DFT results

crystal; space group; functional; mean Bader basin volume V_Bader of Ag [Å3]; mean Bader basin volume V_Bader of Ca [Å3]; mean Bader basin volume V_Bader of In [Å3]; mean Bader basin volume V_Bader of S [Å3]
CaAg2InS4; I-42m; r²SCAN; 20.6; 14.3; 16.9; 26.1